Computed values

Ti2Fe2CoIrAl2 (P-4m2, #115) by r2SCAN → quadrupole coupling size (Co) 3.58 MHz, highest NQR line (Co) 0.767 MHz, field gradient Vzz (Al) 0.37 ×10²¹ V/m², field gradient's asymmetry (Al) 0.88, quadrupole coupling size (Al) 1.31 MHz, highest NQR line (Al) 0.353 MHz
Mo4MnSi3 (molybdenum manganese silicide) (I4/mcm, #140) by r2SCAN → quadrupole coupling size (Mn) 33.0 MHz, highest NQR line (Mn) 9.90 MHz
Cs2LiH3 (cesium lithium hydride) (Cmcm, #63) by r2SCAN → quadrupole coupling size (Li) 0.112 MHz, highest NQR line (Li) 0.060 MHz
La3RuAl3Si2 (P-62m) by r2SCAN → quadrupole coupling size (Ru) 55.3 MHz, highest NQR line (Ru) 16.6 MHz, field gradient Vzz (Al) -2.82 ×10²¹ V/m², field gradient's asymmetry (Al) 0.22, quadrupole coupling size (Al) 9.98 MHz, highest NQR line (Al) 2.97 MHz
GeNbS2 (P6_3/mmc, #194) by r2SCAN → quadrupole coupling size (Nb) 34.4 MHz, highest NQR line (Nb) 5.74 MHz, field gradient Vzz (S) 2.19 ×10²¹ V/m², field gradient's asymmetry (S) 0.00, quadrupole coupling size (S) 3.67 MHz, highest NQR line (S) 1.84 MHz
La2Rh3ZnAs4 (lanthanum rhodium zinc arsenide) (P-4m2, #115) by r2SCAN → quadrupole coupling size (Zn) 2.59 MHz, highest NQR line (Zn) 0.778 MHz
double perovskite Ca2ScOsO6 by r2SCAN → quadrupole coupling size (Sc) 3.77 MHz, highest NQR line (Sc) 0.797 MHz
Ta-Nb-Ni compound TaNbNi (Ima2, #46) by r2SCAN → quadrupole coupling size (Nb) 31.9 MHz, highest NQR line (Nb) 5.14 MHz, field gradient Vzz (Ni) 2.59 ×10²¹ V/m², field gradient's asymmetry (Ni) 0.02, quadrupole coupling size (Ni) 10.1 MHz, highest NQR line (Ni) 5.07 MHz
MgB2C2 (Pnnm, #58) by r2SCAN → quadrupole coupling size (B) 3.13 MHz, highest NQR line (B) 1.57 MHz, field gradient Vzz (C) 2.37 ×10²¹ V/m², field gradient's asymmetry (C) 0.05
Ba2CoF6 (I4/mmm) by r²SCAN+U → quadrupole coupling size (Co) 99.4 MHz, highest NQR line (Co) 20.9 MHz
LaAcInN3 (lanthanum actinium indium nitride) (P2_1/m, #11) by r2SCAN → quadrupole coupling size (In) 178 MHz, highest NQR line (In) 28.9 MHz, field gradient Vzz (Ac) 9.34 ×10²¹ V/m², field gradient's asymmetry (Ac) 0.69
Ca-Pd-Ga-Al compound Ca2Pd4Ga3Al (P-4m2, #115) by r2SCAN → quadrupole coupling size (Al) 4.99 MHz, highest NQR line (Al) 1.50 MHz